First-principles data

- Mn₆RuIr (space group P4/m, tetragonal): r²SCAN ε″ (interband, 3 eV) 22, ε″ (interband, 5 eV) 9.0
- La₆MgAl₅ (space group Cmmm, orthorhombic): r²SCAN ε″ (interband, 3 eV) 11, ε″ (interband, 5 eV) 3.8
- Pt2GaSe3 (space group P-3m1): r²SCAN+rVV10 ε″ (interband, 0.5 eV) 37, ε″ (interband, 0.75 eV) 40, ε″ (interband, 1 eV) 39, ε″ (interband, 1.25 eV) 24, ε″ (interband, 1.5 eV) 24, ε″ (interband, 2 eV) 20
- ZrVIr (space group Amm2, orthorhombic): r²SCAN ε″ (interband, 0.5 eV) 89, ε″ (interband, 0.75 eV) 68, ε″ (interband, 1 eV) 58, ε″ (interband, 1.25 eV) 48, ε″ (interband, 1.5 eV) 38, ε″ (interband, 2 eV) 29
- MgAu₅Te (space group P4/mmm, tetragonal): r²SCAN ε″ (interband, 3 eV) 9.3, ε″ (interband, 5 eV) 5.2
- W3Ni2N (space group P4132): r²SCAN ε″ (interband, 3 eV) 22, ε″ (interband, 5 eV) 11
- CaCu5-type YbNi₅: r²SCAN ε″ (interband, 3 eV) 12, ε″ (interband, 5 eV) 5.9
- Y₂CoCdC (space group P4/mmm, tetragonal): r²SCAN ε″ (interband, 3 eV) 11, ε″ (interband, 5 eV) 4.7
- Mg₃CuAg₂In₃ (space group P6̄2m, hexagonal): r²SCAN ε″ (interband, 0.5 eV) 125, ε″ (interband, 0.75 eV) 85, ε″ (interband, 1 eV) 49, ε″ (interband, 1.25 eV) 29, ε″ (interband, 1.5 eV) 23, ε″ (interband, 2 eV) 32
- Ru2WAl (space group P4/mmm): r²SCAN ε″ (interband, 3 eV) 22, ε″ (interband, 5 eV) 14
- Ca5Ag2Au (space group I4/mcm): r²SCAN ε″ (interband, 3 eV) 2.9, ε″ (interband, 5 eV) 3.7
- CaMgZn₁₇ (space group R3m, rhombohedral): r²SCAN ε″ (interband, 3 eV) 12, ε″ (interband, 5 eV) 2.9
- Ca₂Pd₄GeAs₃ (space group P4̄m2, tetragonal): r²SCAN ε″ (interband, 0.5 eV) 59, ε″ (interband, 0.75 eV) 43, ε″ (interband, 1 eV) 32, ε″ (interband, 1.25 eV) 25, ε″ (interband, 1.5 eV) 19, ε″ (interband, 2 eV) 8.8
- BaLaAu₁₀ (space group Pmmm, orthorhombic): r²SCAN ε″ (interband, 0.5 eV) 78, ε″ (interband, 0.75 eV) 38, ε″ (interband, 1 eV) 19, ε″ (interband, 1.25 eV) 13, ε″ (interband, 1.5 eV) 11, ε″ (interband, 2 eV) 9.3
- Sc6GeS4 (space group Cmcm): r²SCAN ε″ (interband, 3 eV) 5.7, ε″ (interband, 5 eV) 5.9
- ZrCu₅Al₇ (space group Imm2, orthorhombic): r²SCAN ε″ (interband, 3 eV) 22, ε″ (interband, 5 eV) 7.7
- MoCoB (space group Pnma, orthorhombic): r²SCAN ε″ (interband, 0.5 eV) 83, ε″ (interband, 0.75 eV) 54, ε″ (interband, 1 eV) 54, ε″ (interband, 1.25 eV) 46, ε″ (interband, 1.5 eV) 46, ε″ (interband, 2 eV) 35
- TbCu₄Al₈ (space group I4/mmm, tetragonal): r²SCAN ε″ (interband, 3 eV) 22, ε″ (interband, 5 eV) 6.5
- TiNbMo4 (space group Cmmm): r²SCAN ε″ (interband, 0.5 eV) 58, ε″ (interband, 0.75 eV) 47, ε″ (interband, 1 eV) 47, ε″ (interband, 1.25 eV) 43, ε″ (interband, 1.5 eV) 34, ε″ (interband, 2 eV) 28
- Zr2Ti3Ir (space group R-3m): r²SCAN ε″ (interband, 0.5 eV) 81, ε″ (interband, 0.75 eV) 60, ε″ (interband, 1 eV) 35, ε″ (interband, 1.25 eV) 30, ε″ (interband, 1.5 eV) 28, ε″ (interband, 2 eV) 28
- Y₂Sc₃S₇ (space group C2/m, monoclinic): r²SCAN ε″ (interband, 0.5 eV) 1.8, ε″ (interband, 0.75 eV) 2.5, ε″ (interband, 1 eV) 4.4, ε″ (interband, 1.25 eV) 4.5, ε″ (interband, 1.5 eV) 3.1, ε″ (interband, 2 eV) 0.56
- Ruddlesden-Popper Sr₄Fe₃O₁₀: r²SCAN+U ε″ (interband, 0.5 eV) 5.4, ε″ (interband, 0.75 eV) 6.7, ε″ (interband, 1 eV) 8.6, ε″ (interband, 1.25 eV) 7.4, ε″ (interband, 1.5 eV) 5.4, ε″ (interband, 2 eV) 3.3
- IrPdSn2 (space group Pmc21): r²SCAN ε″ (interband, 3 eV) 14, ε″ (interband, 5 eV) 10
- La₃Pd₇Ga₂ (space group I4/mmm, tetragonal): r²SCAN ε″ (interband, 3 eV) 15, ε″ (interband, 5 eV) 7.5